Calculated properties

According to DFT-PBE, orthorhombic InAsO₄ (Cmcm, no. 63) has a net moment per formula unit of 0.00 μB.